We ran r2SCAN on Ti₂RhZn in P4/mmm and found that its Vzz(Zn) is -0.68 ×10²¹ V/m², its EFG asymmetry parameter η at the Zn site is 0.00, its magnitude of e²qQ/h at the Zn site is 2.00 MHz and its highest NQR transition frequency for Zn is 0.599 MHz.